First-principles data

At the r²SCAN level, PdAgO2 (Pmmm, #47) shows a luminous transmittance of a 10 nm thick film of 65 %, a width of the photon-energy range with hyperbolic dispersion of 0.49 eV and an average interband dielectric loss factor ε″ over the 800–2500 nm band of 5.3. According to r²SCAN, Sc2ZrPt3 (Cmmm) has a luminous transmittance of a 10 nm thick film of 54 %, a width of the photon-energy range with hyperbolic dispersion of 0.00 eV and an average interband dielectric loss factor ε″ over the 800–2500 nm band of 18. According to r²SCAN, Au2YCa2 (P4/mbm, #127) has a luminous transmittance of a 10 nm thick film of 36 %, a width of the photon-energy range with hyperbolic dispersion of 0.00 eV and an average interband dielectric loss factor ε″ over the 800–2500 nm band of 39. According to r²SCAN, PdCaAs (I4_1md, #109) has a luminous transmittance of a 10 nm thick film of 40 %, a width of the photon-energy range with hyperbolic dispersion of 0.14 eV and an average interband dielectric loss factor ε″ over the 800–2500 nm band of 15.